Calculated properties

Ti4NiC2 (Cmcm) | r2SCAN meta-GGA | cell volume V (28 atoms) 346.1 Å³
LuTcO5 (I-4) | r2SCAN+rVV10 | cell volume V 216.3 Å³ | number of atoms in the cell 14 | volume per atom 15.45 Å³